DFT results

According to DD-RSH-CAM, Li at the Mg position (Li_Mg) in ringwoodite (magnesium orthosilicate) (remark: further charges may be stable) has a transition level above valence band (0/-1) of 2.66 eV and a transition level below conduction band (0/-1) of 6.52 eV.

At the HSE06 level, the Hf vacancy (V_Hf) in Hf₃ZrS₈ in #166 shows a transition level above valence band (+2/0) of 0.59 eV, a transition level below conduction band (+2/0) of 1.11 eV, a transition level above valence band (0/-2) of 1.11 eV, a transition level below conduction band (0/-2) of 0.59 eV, a transition level above valence band (-2/-4) of 1.51 eV and a transition level below conduction band (-2/-4) of 0.19 eV.

According to HSE06, Al vacancy in BaAl(BO3)F2 in P-62c (remark: further charges may be stable) has a transition level above valence band (-2/-3) of 3.17 eV and a transition level below conduction band (-2/-3) of 5.13 eV.

According to HSE06, interstitial O in MgSeO3 in Pnma (remark: further charges may be stable) has a transition level above valence band (0/-1) of 2.75 eV, a transition level below conduction band (0/-1) of 2.87 eV, a transition level above valence band (-1/-2) of 3.29 eV and a transition level below conduction band (-1/-2) of 2.32 eV.

At the DD-RSH-CAM level, an O interstitial (Oᵢ) in Lu₃B₅O₁₂ in #53 shows a transition level above valence band (-1/-2) of 5.61 eV and a transition level below conduction band (-1/-2) of 3.38 eV.

At the r²SCAN with HSE06 band edges level, the Zr vacancy (V_Zr) in Ba₄Zr₃TiO₁₂ in #107 (Wyckoff position 2a (0, 0, 0.25)) (remark: By its imaginary polar vibration the perfect crystal would distort at 0 K, and these numbers are for the undistorted form) shows a transition level above valence band (0/-4) of 1.30 eV and a transition level below conduction band (0/-4) of 2.85 eV.

At the HSE06 level, Te at the Sb position (Te_Sb) in Sr₃AlSb₃ in #64 (Wyckoff site 16g, x = 0.16, y = 0.21, z = 0.62) (remark: further charges may be stable) shows a transition level above valence band (+1/0) of 1.00 eV and a transition level below conduction band (+1/0) of 0.03 eV.

At the HSE06 level, a Ti interstitial (Tiᵢ) in Ca₂Ti₃O₈ in #12 shows a transition level above valence band (+4/+3) of 3.41 eV and a transition level below conduction band (+4/+3) of 1.00 eV.

According to HSE06, N on S's site in BiCdS2Br in C2/m (site 4i at 0.08 0 0.76) has a transition level above valence band (0/-1) of 0.12 eV and a transition level below conduction band (0/-1) of 2.46 eV.

At the HSE06 level, In at the Hf position (In_Hf) in amorphous aluminum-hafnium-oxygen (25 at.% Al, 12.5 at.% Hf and 62.5 at.% O) (average over sites) (remark: this method failed its lab check; a learned potential made the glass) shows a transition level above valence band (-1/-3) of 4.74 eV and a transition level below conduction band (-1/-3) of 0.99 eV.

According to r²SCAN with HSE06 band edges, F on O's site in YP5O14 in C2/c (site 8f at 0.08 0.07 0.09) has a transition level above valence band (+1/-1) of 4.34 eV and a transition level below conduction band (+1/-1) of 3.16 eV.

At the r2SCAN level, the Ge vacancy adjacent to Sb at the Ge position (V_Ge–Sb_Ge) in tetragonal germanium dioxide (remark: the host may rearrange around Sb_Ge–v_Ge(+3); a lower state of Sb_Ge–v_Ge(+3) may be missing; the host may rearrange around Sb_Ge–v_Ge(+1)) shows a transition level above valence band (+3/+1) of -0.40 eV.

At the HSE06 level, the La vacancy (V_La) in BaLaAgSe₂S in #63 (remark: further charges may be stable) shows a transition level above valence band (+3/+1) of 0.29 eV, a transition level below conduction band (+3/+1) of 2.02 eV, a transition level above valence band (+1/-1) of 0.41 eV, a transition level below conduction band (+1/-1) of 1.90 eV, a transition level above valence band (-1/-3) of 1.29 eV and a transition level below conduction band (-1/-3) of 1.02 eV.

At the r²SCAN+rVV10 with HSE06 band edges level, Al at the Sn position (Al_Sn) in Mg₂Sn₂As₃P in #5 shows a transition level above valence band (0/-1) of 0.04 eV and a transition level below conduction band (0/-1) of 1.44 eV.

According to HSE06, Sr at the Si position (Sr_Si) in α-silicon nitride (Wyck. 6c, x/a = 0.08, y/b = 0.51, z/c = 0) has a transition level above valence band (+1/0) of 0.55 eV, a transition level below conduction band (+1/0) of 5.58 eV, a transition level above valence band (0/-1) of 2.75 eV, a transition level below conduction band (0/-1) of 3.38 eV, a transition level above valence band (-1/-2) of 2.81 eV and a transition level below conduction band (-1/-2) of 3.32 eV.

At the HSE06 level, Li at the Hg position (Li_Hg) in HgZnS₂ in #8 (Wyckoff position 2a (0, 0, 0)) shows a transition level above valence band (+1/-1) of 0.27 eV and a transition level below conduction band (+1/-1) of 1.25 eV.

At the DD-RSH-CAM level, S vacancy in MgCd3S4 in P-43m shows a transition level above valence band (+2/0) of 1.96 eV and a transition level below conduction band (+2/0) of 1.42 eV.

According to DD-RSH-CAM, Cl at the O position (Cl_O) in calcite-type scandium borate in #167 (remark: further charges may be stable) has a transition level above valence band (+1/0) of 7.31 eV and a transition level below conduction band (+1/0) of 1.08 eV.

According to HSE06, Mg on C's site next to Mg on C's site in C in Fd-3m (remark: Mg_C–Mg_C(+2) is lower with its parts further apart; Mg_C–Mg_C(+2) may not be converged; a lower state of Mg_C–Mg_C(+2) may be missing) has a transition level above valence band (+2/-2) of 1.38 eV and a transition level below conduction band (+2/-2) of 3.92 eV.

According to r2SCAN, Sr at the Hf position adjacent to Sn at the Hf position (Sr_Hf–Sn_Hf) in monoclinic hafnium oxide (remark: some electrons of Sn_Hf–Sr_Hf(-4) may be the host's own) has a transition level above valence band (-2/-4) of 4.19 eV.

According to r²SCAN+rVV10 with HSE06 band edges, a Zn-on-Se antisite (Zn_Se) in MgZnSe₂ in #115 (remark: further charges may be stable) has a transition level above valence band (+4/+2) of 0.17 eV, a transition level below conduction band (+4/+2) of 2.77 eV, a transition level above valence band (+2/+1) of 1.43 eV, a transition level below conduction band (+2/+1) of 1.51 eV, a transition level above valence band (+1/0) of 1.77 eV and a transition level below conduction band (+1/0) of 1.17 eV.

According to r²SCAN with HSE06 band edges, V on Zn's site in brannerite-type ZnV2O6 in C2/m has a transition level above valence band (+3/+2) of 1.67 eV, a transition level below conduction band (+3/+2) of 2.15 eV, a transition level above valence band (+2/+1) of 1.97 eV, a transition level below conduction band (+2/+1) of 1.84 eV, a transition level above valence band (+1/0) of 2.87 eV and a transition level below conduction band (+1/0) of 0.95 eV.

At the HSE06 level, interstitial H (Hᵢ) in PbIBr (lead bromide iodide) in #62 shows a transition level above valence band (+1/-1) of 2.07 eV and a transition level below conduction band (+1/-1) of 1.19 eV.

According to DD-RSH-CAM, F at the O position (F_O) in anti-Ruddlesden-Popper Ca₄Sb₂O in #139 has a transition level above valence band (+1/0) of 1.73 eV and a transition level below conduction band (+1/0) of 0.00 eV.

According to r²SCAN+rVV10 with HSE06 band edges, the S vacancy (V_S) in ScPSe₃S in #2 (remark: further charges may be stable) has a transition level above valence band (+2/0) of 0.30 eV and a transition level below conduction band (+2/0) of 1.70 eV.

According to r²SCAN with HSE06 band edges, Sr at the Ag position (Sr_Ag) in Ag₂MgSiSe₃S in #8 has a transition level above valence band (+1/0) of 1.86 eV and a transition level below conduction band (+1/0) of 0.04 eV.

According to HSE06, Si at the Ga position adjacent to Ge at the Ga position (Si_Ga–Ge_Ga) in beta-gallium oxide in #12 (remark: at or just beyond a band edge in HSE06) has a transition level above valence band (+2/0) of 4.22 eV and a transition level below conduction band (+2/0) of -0.04 eV.

According to r²SCAN with HSE06 band edges, a Ta interstitial (Taᵢ) in BiTaO₄ (bismuth tantalate) in #52 (remark: further charges may be stable) has a transition level above valence band (+5/+1) of 3.03 eV and a transition level below conduction band (+5/+1) of 1.42 eV.

At the DD-RSH-CAM level, the Ag vacancy (V_Ag) in AgCuZnSnSe₄ in #82 shows a transition level above valence band (0/-1) of 0.03 eV and a transition level below conduction band (0/-1) of 1.03 eV.

According to r²SCAN with HSE06 band edges, Al on Sn's site in Be2SnGeAs4 in I-4 has a transition level above valence band (0/-1) of 0.03 eV and a transition level below conduction band (0/-1) of 1.28 eV.

According to HSE06, interstitial H (Hᵢ) in InAlAs₂ in #160 has a transition level above valence band (+1/-1) of 0.62 eV and a transition level below conduction band (+1/-1) of 0.76 eV.

At the HSE06 level, Ga on Ge's site in BaGeF6 in R-3m (remark: further charges may be stable) shows a transition level above valence band (0/-1) of 1.11 eV and a transition level below conduction band (0/-1) of 7.46 eV.